Calculated properties

compound; space group; functional; remark; result
Sc3NaSe4; R-3m; r²SCAN+rVV10; -; "cell volume (hexagonal axes) 511.4 Å³; number of atoms in the cell 24; volume per atom 21.31 Å³"
NiCo4PdCu2; P4/mmm; MACE-MPA-0 (machine-learned potential); -; unit-cell volume (8 atoms) 94.11 Å³
ZrHfO4; Pc; PBEsol; -; unit cell volume (12 atoms) 138.1 Å³
Pb2CN2S; R-3m; r²SCAN+rVV10; -; "cell volume (hexagonal axes) 363.8 Å³; number of atoms in the cell 18"
NiCaSi2O6 clinopyroxene; -; r2SCAN; -; "conventional cell volume 436.0 Å³; number of atoms in the cell 40"
La2CuFeO6; R-3; HSEsol; -; unit cell volume (hexagonal axes, Z = 3) 341.4 Å³
VNbEuB6; P6mm; r2SCAN; -; unit cell volume (Z = 1) 87.39 Å³
VS3; P-1; r²SCAN+D3(BJ); -; "unit cell volume 141.1 Å³; number of atoms in the cell 8"
SnCdPb2Se4; R3m; PET-OMat-S (machine-learned potential); -; "conventional cell volume (hexagonal axes) 668.4 Å³; number of atoms in the cell 24; volume per atom 27.85 Å³"
NbWHf2O8; Pm; MACE-MPA-0 (machine-learned potential); -; conventional cell volume (12 atoms) 152.0 Å³
MgTe; F-43m; vdW-DF3-opt2; -; volume of the conventional unit cell (Z = 4) 270.9 Å³
rock-salt ZrN; Fm-3m; PBEsol; -; volume of the conventional unit cell (8 atoms) 94.49 Å³
Sr3Zn; P4/mmm; r2SCAN; -; volume of the conventional unit cell (Z = 1) 167.6 Å³
GdIBr; R3m; r²SCAN+rVV10; -; unit cell volume (hexagonal axes, Z = 3) 297.7 Å³
L21 FeRu2Si; -; PBEsol; -; conventional cell volume (Z = 4) 198.8 Å³
GeSe; Imm2; HSE06; -; unit cell volume (Z = 6) 312.6 Å³
CrNaAs; P4/nmm; r²SCAN+rVV10; -; "unit cell volume 115.7 Å³; number of formula units Z 2; volume per atom 19.29 Å³"
SrPd5Bi2; Immm; MACE-MPA-0 (machine-learned potential); -; "unit cell volume (Z = 2) 350.4 Å³; volume per atom 21.90 Å³"
WRuO5; Amm2; CHGNet 0.3.0 (machine-learned potential); -; volume of the unit cell (14 atoms) 189.4 Å³
SnO2; Pbcn; HSE06; -; "unit cell volume (36 atoms) 429.8 Å³; volume per atom 11.94 Å³"
Cu6MoTi2; P6/mmm; MS2; -; unit cell volume (9 atoms) 114.9 Å³
SnGa4Ca2Ge; Cmmm; r2SCAN; -; "cell volume 338.1 Å³; number of atoms in the cell 16"
Cu2InAlS4; I-42m; r2SCAN; -; "unit cell volume 314.6 Å³; number of formula units Z 2"
Cu2Pt6Ca3Ba; R3m; PBEsol; -; "cell volume (hexagonal axes) 658.7 Å³; number of formula units Z 3; volume per atom 18.30 Å³"
VNi14Zn; P4/mmm; r2SCAN; -; "cell volume 171.8 Å³; number of atoms in the cell 16"
SnSSe; Pccm; LDA; -; "conventional cell volume 349.2 Å³; number of atoms in the cell 12; volume per atom 29.10 Å³"
NiAs-type CrTe; P63/mmc; PBE; not the ground state; "unit-cell volume (4 atoms) 88.13 Å³; volume per atom 22.03 Å³"
Zr3N4; Fd-3m; PET-OMAD-S (machine-learned potential); -; volume of the unit cell (Z = 8) 746.5 Å³
Fe2RbS3; Cmcm; PBE; -; "volume of the unit cell 549.4 Å³; number of formula units Z 4"
Ni4HfMg; F-43m; vdW-DF-C09; -; unit-cell volume (24 atoms) 307.5 Å³
rock-salt ThC; Fm-3m; revTPSS; -; volume of the conventional unit cell (8 atoms) 151.7 Å³
ZnCoRuTa; F-43m; SevenNet-0 (machine-learned potential); -; volume of the conventional unit cell (16 atoms) 224.8 Å³